Computed values

Task: estimate the DFT-r2SCAN result for K2HfI6 (P-3m1).
Answer: cell volume V 402.3 Å³ and number of atoms in the cell 9

Task: estimate the DFT (LDA) result for BaSi2 (P6/mmm).
Answer: volume of the conventional unit cell (3 atoms) 71.24 Å³

Task: estimate the PET-OMat-S (machine-learned potential) result for TiInSn (P21/m).
Answer: cell volume V (Z = 2) 127.2 Å³

Task: estimate the DFT-r2SCAN result for Y4AsN2Se (P2/m).
Answer: conventional cell volume (8 atoms) 152.1 Å³ and volume per atom 19.01 Å³

Q: What does PET-MAD-S 1.6 (machine-learned potential) give for In3Ga2AlN6 (P3m1)?
A: The unit cell volume is 159.2 Å³ and the number of formula units Z is 1.

Q: What does EAM (force field) give for B2 AlCo (Pm-3m)?
A: The unit cell volume (2 atoms) is 26.15 Å³ and the volume per atom is 13.08 Å³.

Q: What does DFT-PBEsol give for KLaZr2O6 (P4/mmm)?
A: The cell volume is 139.0 Å³ and the number of formula units Z is 1.

Q: What does DFT-r2SCAN give for ZnHf2Zr3Ta2O16 (P-1)?
A: The conventional cell volume is 521.8 Å³ and the number of formula units Z is 2.

Task: estimate the revPBE result for MoSi (Cmmm).
Answer: cell volume V (4 atoms) 58.34 Å³ and volume per atom 14.59 Å³

Q: What does r²SCANh give for EuF3 (Pnma)?
A: The cell volume V is 202.6 Å³ and the number of atoms in the cell is 16.

Task: estimate the DFT-PBEsol result for zinc-blende GaP (F-43m).
Answer: unit-cell volume (8 atoms) 160.9 Å³

Q: What does DFT-PBEsol give for MoPt3 (P63/mmc)?
A: The cell volume V is 120.0 Å³ and the number of formula units Z is 2.

Q: What does DFT-PBEsol give for ZrTe2 (I-42d)?
A: The conventional cell volume (12 atoms) is 440.3 Å³.

Task: estimate the DFT-PBEsol result for YCuOSe (P4/nmm).
Answer: unit-cell volume (8 atoms) 126.6 Å³ and volume per atom 15.83 Å³

Task: estimate the SevenNet-l3i5 (machine-learned potential) result for Mg3ZnO4 (Cmmm).
Answer: volume of the unit cell 156.7 Å³ and number of formula units Z 2

Task: estimate the DFT-r2SCAN result for Y2O2S (P63/mmc).
Answer: conventional cell volume (20 atoms) 329.6 Å³

Q: What does r²SCAN+SOC give for RbNaPb2Bi2 (P3m1)?
A: The unit cell volume (6 atoms) is 231.9 Å³.

Q: What does DFT-PBEsol give for La2CoIr3B4C2 (P42/nnm)?
A: The unit cell volume (Z = 2) is 300.6 Å³ and the volume per atom is 12.52 Å³.

Q: What does DFT-r2SCAN give for GdY15O24 (C2)?
A: The volume of the conventional unit cell is 1198 Å³ and the number of formula units Z is 2.

Q: What does r²SCAN+U give for Bi3FeO6 (Cmc21)?
A: The cell volume V is 617.2 Å³ and the number of formula units Z is 4.

Task: estimate the r²SCAN+U result for RbFeAs2O7 (P21/c).
Answer: cell volume (Z = 4) 662.2 Å³

Q: What does DFT-PBEsol give for Mg2CdZnSe4 (Pm)?
A: The unit cell volume (8 atoms) is 205.3 Å³ and the volume per atom is 25.67 Å³.

Q: What does DFT-HSE06 give for BaIrO3 (Pm-3m)?
A: The conventional cell volume (Z = 1) is 64.55 Å³.

Q: What does DFT-PBE give for Li2Ca2PAs (Pmm2)?
A: The unit cell volume is 125.2 Å³ and the number of formula units Z is 1.

Q: What does SevenNet-0 (machine-learned potential) give for ScTaO4 (Cmc21)?
A: The cell volume is 313.3 Å³ and the number of atoms in the cell is 24.

Task: estimate the DFT-PBEsol result for Hf4CN3 (I4/mmm).
Answer: volume of the unit cell 184.7 Å³ and number of formula units Z 2

Q: What does DFT-PBEsol give for SrGa6 (Pm-3m)?
A: The volume of the conventional unit cell is 204.6 Å³ and the number of atoms in the cell is 7.

Task: estimate the DFT-r2SCAN result for Th3P4-type La3Se4.
Answer: conventional cell volume 754.6 Å³ and number of formula units Z 4

Q: What does PET-OMat-S (machine-learned potential) give for MgHf2S4 (C2/m)?
A: The conventional cell volume is 277.6 Å³ and the number of atoms in the cell is 14.

Task: estimate the r²SCAN+U result for Li3Ni2In3O8 (F222).
Answer: unit cell volume (Z = 4) 661.8 Å³

Task: estimate the r²SCAN+rVV10 result for C8H8F4I2N2 (P21/c).
Answer: volume of the conventional unit cell 607.7 Å³ and number of atoms in the cell 48

Q: What does r²SCAN+U give for CdCoPu2O8 (Cmmm)?
A: The unit cell volume (24 atoms) is 312.0 Å³ and the volume per atom is 13.00 Å³.